Computed values

When TaSn₂Sb₃O₁₂ [P1, triclinic] is calculated with HSE06, the conventional cell volume is 230.9 Å³, the number of atoms in the cell is 18 and the volume per atom is 12.83 Å³. When SnZnPAs [I2₁2₁2₁, orthorhombic] is calculated with PBE, the conventional cell volume is 395.6 Å³, the number of atoms in the cell is 16 and the volume per atom is 24.73 Å³. When Zr₃HfN₃ [Pm3̄m, cubic] is calculated with r2SCAN, the conventional cell volume is 95.34 Å³ and the number of formula units Z is 1. We ran PBEsol on Ga₃CdLi₂Sc₆ [Immm, orthorhombic] and found that its conventional cell volume is 454.9 Å³ and its number of atoms in the cell is 24. When Al₈In₂P₅Sb₅ [Cm, monoclinic] is calculated with PBEsol, the conventional cell volume is 1036 Å³ and the number of atoms in the cell is 40. We ran r2SCAN on Rh₂TcRe₂ [R3m, rhombohedral] and found that its conventional cell volume (hexagonal axes, 15 atoms) is 212.8 Å³ and its volume per atom is 14.19 Å³. When Cd₂MgSSe₂ [Imm2, orthorhombic] is calculated with HSE06, the conventional cell volume (12 atoms) is 321.5 Å³ and the volume per atom is 26.79 Å³. We ran PBE0 on rock-salt ThN [Fm-3m] and found that its conventional cell volume is 136.2 Å³ and its number of atoms in the cell is 8. When hexagonal MgB₂ is calculated with BLYP, the conventional cell volume is 29.89 Å³ and the number of atoms in the cell is 3. We ran r2SCAN on CuRh₃Ti₂ [P3̄m1, trigonal] and found that its conventional cell volume (Z = 2) is 167.0 Å³. We ran PBE on MoOCl₂ [C2/m, monoclinic] and found that its conventional cell volume is 363.4 Å³, its number of atoms in the cell is 16 and its volume per atom is 22.71 Å³. We ran PBEsol on AlCoO₃ [R3̄, rhombohedral] and found that its conventional cell volume (hexagonal axes) is 257.6 Å³, its number of atoms in the cell is 30 and its volume per atom is 8.585 Å³. When Ga₂IrLa₆ [P6̄2m, hexagonal] is calculated with PBEsol, the conventional cell volume is 250.0 Å³, the number of formula units Z is 1 and the volume per atom is 27.78 Å³. When ZrHfC₂ [P6₃/mmc, hexagonal] is calculated with SOGGA, the conventional cell volume (8 atoms) is 99.09 Å³ and the volume per atom is 12.39 Å³. We ran PBEsol on KIBr2 [P63/mmc] and found that its conventional cell volume is 385.9 Å³ and its number of atoms in the cell is 8. When LiPbBr3 [P21/m] is calculated with HSE06, the conventional cell volume is 339.6 Å³ and the number of atoms in the cell is 10.